| crystal | space group | theory | result |
|---|---|---|---|
| Ti5RhIr4 | P4/mmm | r2SCAN | unscreened Drude plasma frequency ħω_p 5.55 eV; minimum unscreened ħω_p over polarizations 4.99 eV; lowest plasmon frequency 12.74 eV; solar energy absorption of an opaque layer 43 %; luminous transmittance T_lum for a 10 nm thin film 15 %; energy width ΔE of the hyperbolic window 0.00 eV |
| CaYCu2 | Amm2, #38 | r2SCAN | unscreened Drude plasma frequency ħω_p 3.82 eV; minimum unscreened ħω_p over polarizations 3.07 eV; lowest plasmon frequency 11.50 eV; localized surface plasmon resonance quality factor −ε1/ε2 at 633 nm 1.2; solar energy absorption of an opaque layer 32 %; luminous transmittance T_lum for a 10 nm thin film 44 % |
| Sc2Ru4Al3 | P-3m1, #164 | r2SCAN | unscreened Drude plasma frequency ħω_p 2.79 eV; lowest plasmon frequency 18.46 eV; solar energy absorption of an opaque layer 47 %; luminous transmittance T_lum for a 10 nm thin film 24 %; energy width ΔE of the hyperbolic window 0.00 eV; average interband contribution to Im(ε) in the 800–2500 nm range 26 |
| Ti2PtN | R-3m, #166 | r2SCAN | unscreened Drude plasma frequency ħω_p 4.43 eV; minimum unscreened ħω_p over polarizations 2.31 eV; lowest plasmon frequency 11.42 eV; localized surface plasmon resonance quality factor −ε1/ε2 at 633 nm 0.34; solar energy absorption of an opaque layer 39 %; luminous transmittance T_lum for a 10 nm thin film 31 % |
| Mo2Rh3Ir3 | Pm | r2SCAN | unscreened Drude plasma frequency ħω_p 4.99 eV; minimum unscreened ħω_p over polarizations 4.80 eV; solar energy absorption of an opaque layer 34 %; luminous transmittance T_lum for a 10 nm thin film 8 %; energy width ΔE of the hyperbolic window 0.00 eV; average interband contribution to Im(ε) in the 800–2500 nm range 52 |
| RhIr2Ga8 | C2/m, #12 | r2SCAN | unscreened Drude plasma frequency ħω_p 3.55 eV; minimum unscreened ħω_p over polarizations 3.06 eV; lowest plasmon frequency 14.99 eV; solar energy absorption of an opaque layer 45 %; luminous transmittance T_lum for a 10 nm thin film 25 %; energy width ΔE of the hyperbolic window 0.00 eV |
| Mg2TaNbN4 | P2/m | r2SCAN | unscreened Drude plasma frequency ħω_p 5.19 eV; minimum unscreened ħω_p over polarizations 2.67 eV; lowest plasmon frequency 2.03 eV; energy width of the transparent range above the plasmon 0.30 eV; solar energy absorption of an opaque layer 50 %; luminous transmittance T_lum for a 10 nm thin film 86 % |
| Nb2FeB2 | Immm, #71 | r2SCAN | unscreened Drude plasma frequency ħω_p 4.21 eV; minimum unscreened ħω_p over polarizations 4.07 eV; lowest plasmon frequency 22.28 eV; solar energy absorption of an opaque layer 44 %; luminous transmittance T_lum for a 10 nm thin film 24 %; energy width ΔE of the hyperbolic window 0.00 eV |
| YAgGa6 | P4/mmm, #123 | r2SCAN | unscreened Drude plasma frequency ħω_p 4.53 eV; minimum unscreened ħω_p over polarizations 3.55 eV; lowest plasmon frequency 13.43 eV; localized surface plasmon resonance quality factor −ε1/ε2 at 633 nm 0.08; solar energy absorption of an opaque layer 32 %; luminous transmittance T_lum for a 10 nm thin film 15 % |
| Sr2Mg3Al | R-3m | r2SCAN | unscreened Drude plasma frequency ħω_p 4.33 eV; minimum unscreened ħω_p over polarizations 4.03 eV; lowest plasmon frequency 10.25 eV; localized surface plasmon resonance quality factor −ε1/ε2 at 633 nm 1.1; solar energy absorption of an opaque layer 29 %; luminous transmittance T_lum for a 10 nm thin film 43 % |
| IrPtBi4 | P2/m, #10 | r2SCAN+rVV10 | unscreened Drude plasma frequency ħω_p 6.76 eV; minimum unscreened ħω_p over polarizations 6.06 eV; lowest plasmon frequency 16.29 eV; localized surface plasmon resonance quality factor −ε1/ε2 at 633 nm 0.29; solar energy absorption of an opaque layer 31 %; luminous transmittance T_lum for a 10 nm thin film 20 % |
| Ag3Zn12Al | P4/mmm, #123 | r2SCAN | unscreened Drude plasma frequency ħω_p 8.50 eV; minimum unscreened ħω_p over polarizations 7.74 eV; lowest plasmon frequency 11.55 eV; localized surface plasmon resonance quality factor −ε1/ε2 at 633 nm 2.4; solar energy absorption of an opaque layer 13 %; luminous transmittance T_lum for a 10 nm thin film 21 % |
| La2Ga3Ge | P-6m2, #187 | r2SCAN | unscreened Drude plasma frequency ħω_p 4.01 eV; minimum unscreened ħω_p over polarizations 3.16 eV; lowest plasmon frequency 13.28 eV; solar energy absorption of an opaque layer 48 %; luminous transmittance T_lum for a 10 nm thin film 27 %; energy width ΔE of the hyperbolic window 0.00 eV |
| CdBi2 | Pnnm | r2SCAN+rVV10 | unscreened Drude plasma frequency ħω_p 6.05 eV; minimum unscreened ħω_p over polarizations 4.82 eV; lowest plasmon frequency 11.57 eV; localized surface plasmon resonance quality factor −ε1/ε2 at 633 nm 0.53; solar energy absorption of an opaque layer 32 %; luminous transmittance T_lum for a 10 nm thin film 23 % |
| Ti3MnRu2Al3 | P-62m, #189 | r2SCAN | unscreened Drude plasma frequency ħω_p 2.47 eV; minimum unscreened ħω_p over polarizations 2.02 eV; lowest plasmon frequency 18.20 eV; solar energy absorption of an opaque layer 45 %; luminous transmittance T_lum for a 10 nm thin film 13 %; energy width ΔE of the hyperbolic window 0.00 eV |
| Ti6IrTe2 | P-62m, #189 | r2SCAN | unscreened Drude plasma frequency ħω_p 2.81 eV; minimum unscreened ħω_p over polarizations 1.72 eV; lowest plasmon frequency 17.67 eV; localized surface plasmon resonance quality factor −ε1/ε2 at 633 nm 0.11; solar energy absorption of an opaque layer 42 %; luminous transmittance T_lum for a 10 nm thin film 23 % |
| Ti4InSbN2 | P-6m2, #187 | r2SCAN | unscreened Drude plasma frequency ħω_p 3.68 eV; minimum unscreened ħω_p over polarizations 2.28 eV; lowest plasmon frequency 14.96 eV; localized surface plasmon resonance quality factor −ε1/ε2 at 633 nm 0.07; solar energy absorption of an opaque layer 42 %; luminous transmittance T_lum for a 10 nm thin film 23 % |
| Mg8RhZn2 | C2/m, #12 | r2SCAN | unscreened Drude plasma frequency ħω_p 5.68 eV; minimum unscreened ħω_p over polarizations 5.22 eV; lowest plasmon frequency 11.83 eV; localized surface plasmon resonance quality factor −ε1/ε2 at 633 nm 0.70; solar energy absorption of an opaque layer 25 %; luminous transmittance T_lum for a 10 nm thin film 18 % |
| SrRhAl4 | Pmma, #51 | r2SCAN | unscreened Drude plasma frequency ħω_p 3.99 eV; minimum unscreened ħω_p over polarizations 3.26 eV; lowest plasmon frequency 14.20 eV; solar energy absorption of an opaque layer 46 %; luminous transmittance T_lum for a 10 nm thin film 19 %; energy width ΔE of the hyperbolic window 0.00 eV |
| MgHfTa | Cmme, #67 | r2SCAN | unscreened Drude plasma frequency ħω_p 4.46 eV; minimum unscreened ħω_p over polarizations 2.50 eV; lowest plasmon frequency 18.24 eV; localized surface plasmon resonance quality factor −ε1/ε2 at 633 nm 0.35; solar energy absorption of an opaque layer 34 %; luminous transmittance T_lum for a 10 nm thin film 24 % |
| inverse perovskite Pr3InN | - | r2SCAN+rVV10 | unscreened Drude plasma frequency ħω_p 3.21 eV; lowest plasmon frequency 0.64 eV; onset of interband transitions 0.72 eV; energy width of the transparent range above the plasmon 0.09 eV; solar energy absorption of an opaque layer 49 %; luminous transmittance T_lum for a 10 nm thin film 21 % |
| triiron aluminide | P4/mmm, #123 | r2SCAN | unscreened Drude plasma frequency ħω_p 5.18 eV; minimum unscreened ħω_p over polarizations 4.79 eV; lowest plasmon frequency 17.29 eV; localized surface plasmon resonance quality factor −ε1/ε2 at 633 nm 0.02; solar energy absorption of an opaque layer 38 %; luminous transmittance T_lum for a 10 nm thin film 24 % |
| Ti2FeIrSb2 | R3m | r2SCAN | unscreened Drude plasma frequency ħω_p 1.62 eV; lowest plasmon frequency 16.56 eV; solar energy absorption of an opaque layer 56 %; luminous transmittance T_lum for a 10 nm thin film 23 %; energy width ΔE of the hyperbolic window 0.00 eV; average interband contribution to Im(ε) in the 800–2500 nm range 7.3 |
| rock-salt LuBi | Fm-3m | r2SCAN+rVV10 | unscreened Drude plasma frequency ħω_p 2.35 eV; lowest plasmon frequency 13.19 eV; solar energy absorption of an opaque layer 58 %; luminous transmittance T_lum for a 10 nm thin film 29 %; average interband contribution to Im(ε) in the 800–2500 nm range 7.9 |